r²SCAN+U predicts that MnHfSb2O8 (Cmmm) has a m<sub>h</sub>* (∥ a) of 5.6 mₑ and a hole eff. mass (c direction) of 6.3 mₑ. r2SCAN predicts that Na<sub>2</sub>SrGeS<sub>4</sub> (No. 161) has a valence-band hole effective mass within the ab plane of 5.1 mₑ and a hole eff. mass (c direction) of 3.2 mₑ. r2SCAN predicts that SrZn(AsO<sub>4</sub>)(OH) (No. 19) has a m<sub>h</sub>* (∥ a) of 0.97 mₑ, a hole eff. mass (c direction) of 6.4 mₑ and a b-axis hole effective mass of 9.2 mₑ. r2SCAN gives moskvinite KNa<sub>2</sub>YSi<sub>6</sub>O<sub>15</sub> a b-axis hole effective mass of 2.2 mₑ and a m<sub>h</sub>* (∥ a) of 2.4 mₑ. r²SCAN+rVV10 predicts that Ba<sub>3</sub>SiI<sub>2</sub> (No. 70) has a hole eff. mass (c direction) of 5.1 mₑ, a b-axis hole effective mass of 6.9 mₑ and a m<sub>h</sub>* (∥ a) of 9.8 mₑ. r2SCAN gives Cs<sub>2</sub>Ca<sub>3</sub>(SO<sub>4</sub>)<sub>4</sub> (No. 14) a b-axis hole effective mass of 13 mₑ and a m<sub>h</sub>* normal to the bc plane of 14 mₑ. r2SCAN gives SrBiSbO<sub>6</sub> (No. 163) a valence-band hole effective mass within the ab plane of 8.0 mₑ and a hole eff. mass (c direction) of 3.3 mₑ. r2SCAN gives K3Hg2ZnF9 (P-3m1) a valence-band hole effective mass within the ab plane of 1.0 mₑ and a hole eff. mass (c direction) of 1.0 mₑ. r2SCAN gives Rb<sub>3</sub>PaO<sub>4</sub> (No. 13) a [101] hole mass of 2.3 mₑ, a b-axis hole effective mass of 2.7 mₑ and a hole mass m<sub>h</sub> at 6 degrees from [10−1] of 7.1 mₑ. r²SCAN+rVV10 predicts that C7H2F4N2O (P21/c) has a m<sub>h</sub>* (∥ a) of 2.4 mₑ and a b-axis hole effective mass of 30 mₑ. r²SCAN+rVV10 predicts that Ca<sub>2</sub>CeThAs<sub>4</sub> (No. 10) has a b-axis hole effective mass of 0.93 mₑ, a m* of holes at 5° from the normal to (001) of 0.98 mₑ and a m* of holes at 5° from the a-axis of 1.1 mₑ. r2SCAN predicts that Ba3CaSb2O9 (P-3m1) has a valence-band hole effective mass within the ab plane of 2.1 mₑ and a hole eff. mass (c direction) of 2.8 mₑ.